Computed values

Ga<sub>3</sub>Sr<sub>2</sub> (100) surface [Fdd2], 10.4 Å film
functional: SG4
remark: doubtful: it includes the strain energy of another functional's geometry
surface energy: 0.79 J/m²

PdTl<sub>2</sub>Se<sub>2</sub> (110) surface [Pbam], top layer Tl, then Se and Tl
functional: r2SCAN+rVV10
surface energy: 0.40 J/m²

FeCuY<sub>2</sub>O<sub>6</sub> (11-3) surface [P2<sub>1</sub>/c], top layer O, then 3 O
functional: r2SCAN+U
surface energy: 1.38 J/m²

GaSbO4 [P-421m], (110) surface
functional: r2SCAN+rVV10
surface energy: 1.47 J/m²

GaFeU (20-21) surface [P-62m]
functional: r2SCAN meta-GGA
remark: perhaps lowered by a distortion
surface energy: 1.39 J/m²

MgB4O7 [P6122], (0001) surface
functional: r2SCAN+rVV10
surface energy: 0.72 J/m²

SrGe<sub>2</sub> (strontium digermanide) [I4<sub>1</sub>/amd], (213) surface plane
functional: r2SCAN meta-GGA
surface energy: 0.58 J/m²

coesite (silicon dioxide), (010) surface plane
functional: r2SCAN meta-GGA
surface energy: 1.52 J/m²
experimental value: SiO2 (amorphous): mean surface energy = 0.26 J/m² (siloxane (Si-O-Si) surface)